Computed values

Formula  Symmetry  Method  Vibrational entropy (50 K) [J/(mol K)]  Vibrational entropy (100 K) [J/(mol K)]  Vibrational entropy (200 K) [J/(mol K)]  Vibrational entropy (298 K) [J/(mol K)]  Vibrational entropy (600 K) [J/(mol K)]  Vibrational entropy (1000 K) [J/(mol K)]  expt.
Tl₆SBr₄  No. 128  r2SCAN+rVV10  183  340  520  627  817  958  standard entropy 644 J/(mol K) (298 K, EMF)
Mn₂Co₂₁B₆  No. 225  r2SCAN  32  165  461  693  1157  1517  -
BiSe₂  No. 12  r2SCAN+rVV10  26.4  60.6  106.2  134.7  186.3  224.1  -
Ni₂MnGeO₆  No. 146  r2SCAN+U  4  23  87  151  298  418  -
Pd₄Se  No. 114  r2SCAN  26.5  77.0  150.5  197.5  283.0  346.5  standard entropy 200.1 J/(mol K) (298.15 K, calorimetry)
Ba₂MnScTe₅  No. 36  r2SCAN+rVV10  83.7  190.8  329.4  415.8  570.6  684.9  -
MnSiO₃ clinopyroxene  -  r2SCAN+U  5.0  20.0  54.5  84.5  154.0  212.5  MnSiO3 (rhodonite, P-1): standard entropy 102.5 J/(mol K) (298.15 K)
Ca₂MnInO₅  No. 4  r2SCAN+U  11.7  45.0  122.4  189.0  328.5  439.2  -
ZnNiF5  C2/c  r2SCAN+U  15.4  49.0  116.2  170.1  280.0  366.1  -
Lu3AlO6  R-3  r2SCAN  13  47  124  193  343  465  -
AgScTe₂O₈  No. 65  r2SCAN  19  65  162  245  426  572  -
AlB2-type HfB₂  No. 191  r2SCAN  1.5  9.0  25.8  42.3  82.8  117.9  standard entropy 10.2 cal/(mol K) (298 K)
Ge₃AsP₂  No. 12  r2SCAN+rVV10  18.0  54.6  122.4  172.8  271.8  346.8  -
Sr3AlAs3  Cmce  r2SCAN+rVV10  34.3  100.8  199.5  263.9  382.2  471.1  -
Tm2Ti2O7  Fd-3m  r2SCAN  32  78  168  245  411  546  -
TbCu(SO₄)(OH)₃  No. 62  r2SCAN  18  61  142  211  373  512  -
Sr₂Fe₂OSe₂F₂  No. 139  r2SCAN  27.0  92.7  206.1  286.2  435.6  549.0  -
beta-LiAsSe₂  -  r2SCAN  21.2  56.8  112.0  148.8  216.4  266.8  -
Ca₃Mo₂Si₃O₁₂  No. 230  r2SCAN+U  10  58  188  310  592  828  -
RbAuCl₄  No. 15  r2SCAN+rVV10  50.4  108.6  190.8  244.8  346.2  421.8  -
LiZnP  F-43m  r2SCAN  4.5  18.6  49.2  73.2  121.8  159.0  -
Li₂CeN₂  No. 164  r2SCAN  5.0  20.0  59.0  94.5  171.5  232.5  -
LaY₂ScSe₆  No. 146  r2SCAN+rVV10  56  154  298  391  562  689  -
AgCu2PdF8  C2/m  r2SCAN  35  106  239  337  533  683  -
delta′-Ti2N  I41/amd  r2SCAN  1.8  10.5  33.3  53.7  98.4  135.0  -
TlAs₂O₆  No. 162  r2SCAN  19.8  49.5  110.7  166.5  295.2  402.3  -
Zr(NH₃)F₄  No. 2  r2SCAN+rVV10  9.0  35.1  94.5  144.9  255.6  349.2  -
InSiTe  No. 166  r2SCAN+rVV10  20.1  45.9  84.6  111.3  161.4  199.2  -
Eu₂FeH₆  No. 225  r2SCAN  18.0  49.5  97.2  133.2  227.7  320.4  -
CaMg₂As₂  No. 164  r2SCAN  11.0  44.5  107.0  151.5  235.0  298.0  -
AgInCr4Se8  F-43m  r2SCAN  50  160  344  472  707  883  -
YMn₂Ge₂  No. 139  r2SCAN  14.5  54.0  120.5  166.0  250.5  313.5  -